formula & space group & case & theory & remark & surface formation energy [J/m2] \\
\hline
Ga(NO2)(NO3)4 & C2 & (10-1) surface & r2SCAN+rVV10 & - & 0.21 \\
Cs2Sr3Ti4O11F2 & Amm2 & (110) surface & r2SCAN+rVV10 & perhaps lowered by a distortion & 1.08 \\